Calculated properties

1. cuprite (cuprous oxide), H_i–H_i complex: HSE06 (remark: the host may rearrange around H_i–H_i(-2); the host may rearrange around H_i(-1)) binding energy E_b (energy cost of separating the pair) for E_F at the CBM 0.55 eV
2. Ir3Cu (R-3m, no. 166): r2SCAN ε_2^inter(0.5 eV) 114, ε_2^inter(0.75 eV) 108, ε_2^inter(1 eV) 89, ε_2^inter(1.25 eV) 59, ε_2^inter(1.5 eV) 44, ε_2^inter(2 eV) 29